crystal  space group  functional  result
Pb₂BiNbO₆  P4/mmm, #123  mBEEF  unit cell volume (10 atoms) 152.7 Å³
FeNiSi4  R-3m  PBE  unit cell volume (hexagonal axes) 235.4 Å³; number of atoms in the cell 18
ZrBe₂  P4₂/mmc, #131  r2SCAN  unit-cell volume (12 atoms) 164.6 Å³; volume per atom 13.72 Å³
Ca₂RuN₂  I4/mmm, #139  PET-MAD-S 1.6 (machine-learned potential)  volume of the conventional unit cell (Z = 2) 159.3 Å³
RuAg  Pmma, #51  BEEF-vdW  volume of the unit cell (4 atoms) 65.41 Å³
K₂NaIF₂  P2₁/m, #11  r2SCAN  cell volume V 310.8 Å³; number of formula units Z 2
ErScIr₄Si₄  P4mm, #99  PBE  volume of the unit cell (10 atoms) 163.7 Å³; volume per atom 16.37 Å³
La₄PdSeSO  P1̄, #2  MACE-MPA-0 (machine-learned potential)  conventional cell volume (16 atoms) 394.0 Å³; volume per atom 24.62 Å³